Compound; Space group; Theory; Result
Cs3Pb2CuCl9; C2/m; r2SCAN+U+rVV10; "cell volume (Z = 2) 931.2 Å³; volume per atom 31.04 Å³"
orthorhombic Y2Rh4Ga3BC2; Amm2; PET-MAD-S 1.6 (machine-learned potential); "volume of the unit cell 379.4 Å³; number of formula units Z 2"
hexagonal YZrB4; P6/mmm; PET-OMat-S (machine-learned potential); "conventional cell volume 66.72 Å³; number of atoms in the cell 6; volume per atom 11.12 Å³"
trigonal Pd2Cu5Be5; P-3m1; DFT-r2SCAN; "volume of the unit cell 126.4 Å³; number of atoms in the cell 12"